Simulation summary

AgTaS₃ [Cmcm], S self-interstitial (Sᵢ), defect formation energy minimized over growth conditions by r2SCAN with HSE06 band edges (remark: further charges may be stable) => formation energy with Fermi level at valence band top (charge 0) 1.59 eV
ScSb₃Te₆ [R3̄m], Sc-on-Sb antisite (Sc_Sb), defect formation energy minimized over growth conditions by r2SCAN+rVV10 with HSE06 band edges => formation energy with Fermi level at valence band top (charge 0) 0.08 eV